First-principles data

At the the study of doping limits (r²SCAN+rVV10, against HSE06's band edges) level, Hg3TeS2 in Cc shows an n-type Fermi-level pinning position below the conduction band edge of -0.84 eV, a Fermi-level limit for hole doping, measured upward from the top of the valence band of 0.08 eV and a lower of the n-type and p-type doping limits of -0.84 eV.
According to HSE06+SOC, SnPtSe4 in C2/m has an intrinsic thermopower along the most conductive direction at 600 K of 618 uV/K, an intrinsic thermopower along the most conductive direction at 900 K of 418 uV/K, a 600 K undoped thermopower along the axis of second-highest σ of -308 uV/K, a 900 K undoped thermopower along the axis of second-highest σ of -187 uV/K, a thermopower S at 600 K (undoped, direction of third-highest electrical conductivity) of -263 uV/K and a thermopower S at 900 K (undoped, direction of third-highest electrical conductivity) of -125 uV/K.
At the DFT (PBEsol) level, ZnAgCuGeS4 in I-4 (shear strain of +1.12% between the [110] and [001] directions) shows a computed minimum direct band gap of 0.307 eV.
According to r2SCAN meta-GGA, AgPtIrO6 in P-31c has an Ag-4d N(EF) per eV per Ag atom of 0.47, a Pt-5d N(EF) per eV per Pt atom of 0.38, an Ir-5d N(EF) per eV per Ir atom of 0.55 and an O-2p N(EF) per eV per O atom of 0.25.
According to HSE06 hybrid DFT, a strontium vacancy in BiZnSr2P in P2_1/m (at (0.19, 0.25, 0.39) on a 2e lattice site) has an ε(-/0) − Ev of 0.00 eV, an Ec − ε(-/0) of 0.84 eV, an ε(2-/-) − Ev of 0.03 eV and an Ec − ε(2-/-) of 0.81 eV.
At the r2SCAN meta-GGA level, Ba2Ag5Al4Ge in Amm2 shows a (ρλ)_max (worst transport axis) of 41.6 ×10⁻¹⁶ Ω m².
According to r2SCAN meta-GGA, gold at a substitutional site paired with nitrogen at a substitutional site in elemental silicon (remark: at or just beyond a band edge in HSE06) has an ε(2-/-) − Ev of 0.94 eV.
According to r²SCAN+rVV10, C4H11GaN2S2 in P2_1/c has a Vzz(Ga) of -2.36 ×10²¹ V/m², a η of the EFG at Ga of 0.60, a size of the Ga NMR quadrupolar coupling CQ of 9.76 MHz and a highest Ga NQR frequency of 5.17 MHz.
According to r2SCAN meta-GGA, ZrSc3 in P6_3/mmc has an interband contribution to ε2 at 0.5 eV of 55, an interband contribution to ε2 at 0.75 eV of 28, an interband contribution to ε2 at 1 eV of 24, an interband contribution to ε2 at 1.25 eV of 26, an interband contribution to ε2 at 1.5 eV of 24 and an interband contribution to ε2 at 2 eV of 24.
At the r2SCAN meta-GGA level, NdCoAl4 in Pmma shows a bulk resistivity at room temperature of 65 micro-ohm cm.
At the r2SCAN meta-GGA level, BaPbSi2O6 in Cmcm shows a single-crystal elastic constant C11 of 152 GPa, a single-crystal elastic constant C12 of 23.1 GPa, a single-crystal elastic constant C13 of 34.1 GPa, a single-crystal elastic constant C22 of 120 GPa, a single-crystal elastic constant C23 of 25.2 GPa and a single-crystal elastic constant C33 of 188 GPa.
At the r²SCAN+rVV10 level, Rb2Te3 in Pnma shows a computed smallest direct gap including spin–orbit coupling (SOC) of 1.02 eV.
According to r2SCAN meta-GGA, Ir6Bi4O19 in I23 has a theoretical density of 10.5 g cm⁻³.
At the r²SCAN+rVV10 level, PbTi3O in Pm-3m shows an enthalpy of formation of -1.2 eV per atom.
According to r2SCAN meta-GGA, VSc3C3 in Cmcm has a shear modulus G of 82.1 GPa, an E of 206 GPa, a Poisson coefficient of 0.26, a theoretical density of 3.82 g cm⁻³, a modulus of hydrostatic compression of 138 GPa and a universal anisotropy index A^U of 0.52.
At the r²SCAN+DMFT at 600 K with a fixed double counting level, Ti2ZrN in C2/m (double counting: fixed, bands: r2scan, kelvin: 600) shows a minimum of the magnetic-ion character at the VBM and at the CBM (DMFT, 0 if gapless or if the gap is set by a wide band) of 0.00 %.
According to r²SCAN+rVV10, the LaBa3Te4(110) surface in Cmmm (top layer half a plane of Ba, then 2 Te) has a specific surface energy of 0.8 J/m^2.
According to r2SCAN meta-GGA, Heusler AlCo2Nb in Fm-3m (shear strain of +4.5% between the [001] and [110] directions) has a lowest Γ-point phonon frequency excluding acoustic modes (imaginary reported as negative) of 209.3 cm⁻¹.
At the HSEsol level, AlB2PAs2 in Imm2 shows a computed minimum direct band gap of 1.982 eV.
According to r2SCAN meta-GGA, FeCoP in P4/nmm has a Vzz(Fe) of -4.89 ×10²¹ V/m², a η of the EFG at Fe of 0.00, a Vzz(Co) of 1.64 ×10²¹ V/m², a η of the EFG at Co of 0.00, a size of the Co NMR quadrupolar coupling CQ of 16.7 MHz and a highest Co NQR frequency of 3.57 MHz.
At the r2SCAN meta-GGA level, a-SiO2/largely crystalline HfO2 with a mixed BaO_x–PaO_x layer (50% Ba, 50% Pa) (remark: a learned potential made the glass) shows a shift in threshold voltage of -0.665 V, a thickness gain of 3.211 angstrom and an energy per cation with respect to the bulk crystalline oxide of -0.834 eV.
According to r2SCAN meta-GGA, Zn2Ga in Fd-3m has a Zn-3d N(EF) per eV per Zn atom of 0.009, a Ga-4s N(EF) per eV per Ga atom of 0.12 and a Ga-4p N(EF) per eV per Ga atom of 0.32.
At the DFT-LDA level, Li substituting for Pt in Pt2B in P63/mmc (25% Li) shows a density of electronic states g(E) within roughly 0.4 eV on either side of the Fermi level of 0.422 states/eV per atom.
At the r2SCAN meta-GGA level, AgMg3Sc in C2/m shows a Vzz(Sc) of -1.31 ×10²¹ V/m², a η of the EFG at Sc of 0.92, a size of the Sc NMR quadrupolar coupling CQ of 6.97 MHz, a highest Sc NQR frequency of 1.36 MHz, a Vzz(Ag) of 2.28 ×10²¹ V/m² and a η of the EFG at Ag of 0.93.